## Zn4S3Te (P-4m2)
PET-OMat-S (machine-learned potential) results
mean lattice thermal conductivity at 300 K: 8.867 W/(m K)
lattice thermal conductivity across the c axis at 300 K: 10.07 W/(m K)
lattice thermal conductivity along the c axis at 300 K: 6.458 W/(m K)
mean lattice thermal conductivity at 300 K with a single isotope of each element: 9.217 W/(m K)

## HfCoPdIn (F-43m, #216)
PBEsol results
remark: doubtful: the average over energy may be far from the value at the Fermi level itself, and can even change the other way
spin polarisation near the Fermi level: -9.64 %

## KIn2F7 (Immm, #71)
r2SCAN results
energy above hull: 0.0 meV/atom
cohesive energy: 4.08 eV/atom
density: 4.54 g/cm³
expt.: KIn2F7 (P21/m): density 4.58 g/cm³ (single crystal, measured density)

## GeAsSe (Pnna, #52), calculated at 300 K
r2SCAN+rVV10 results
lattice thermal conductivity (a): 4.8 W/(m K)
lattice thermal conductivity (b): 5.3 W/(m K)
lattice thermal conductivity (c): 0.79 W/(m K)

## BeMn4Se2Te3 (Cm, #8)
HSE06 results
remark: not the ground state
volume: 28 Å³ per atom

## TlSiF5 (Imm2, #44)
r2SCAN results
field gradient Vzz (Tl): -7.09 ×10²¹ V/m²
field gradient's asymmetry (Tl): 0.08
field gradient Vzz (Si): -0.86 ×10²¹ V/m²
field gradient's asymmetry (Si): 0.99

## half-Heusler TiRhBi, calculated at 600 K
r2SCAN results
median free path (heat carriers): 38 nm
median speed (heat carriers): 2.1 km/s
median lifetime (heat carriers): 16 ps

## Co5SiP2 (P-3m1, #164)
r2SCAN+rVV10 results
volume: 11 Å³ per atom

## KCu2P (I4_1/amd, #141)
r2SCAN results
electron density of states mass: 0.48 m_e
effective density of conduction states at 300 K: 8.3e+18 per cm³
distance to the next conduction band: 0.24 eV
hole mass: 0.48 m_e
hole density of states mass: 1.4 m_e
effective density of valence states at 300 K: 4.1e+19 per cm³

## HfZrTiNi2Pd2As4 (Pm, #6)
r2SCAN results
states at the Fermi level per eV per atom of its element (As 4p): 0.058

## GeAs2O4 (P21/c), interstitial O
HSE06 results
remark: further charges may be stable
transition level above valence band (0/-2): 2.07 eV
transition level below conduction band (0/-2): 1.91 eV

## Hf3ZrAl2 (Fmm2)
r2SCAN results
reflectance (450 nm): 51 %
reflectance (550 nm): 51 %
reflectance (633 nm): 46 %
reflectance (650 nm): 46 %

## TeSe5 (C2, #5), (20-1) surface, outermost layer a half layer of Se, subsurface Se and Se, from the bulk band edges
r2SCAN+rVV10 results
surface electron affinity: 4.3 eV

## Li4MnSi2O7 (Cc, #9)
r2SCAN+U results
electron density of states mass: 0.34 m_e
effective density of conduction states at 300 K: 5e+18 per cm³
distance to the next conduction band of its spin: 1.83 eV
distance to the conduction bottom of the other spin: 0.49 eV
hole mass: 11 m_e
hole density of states mass: 7.7 m_e

## NbPt9In2 (P4/mmm)
r2SCAN results
states at Fermi level with spin-orbit coupling: 0.41 per eV per atom

## BaSr5Au4Zn4As8 (C2/m, #12), 1 GPa
PBEsol results
volume: 23 Å³ per atom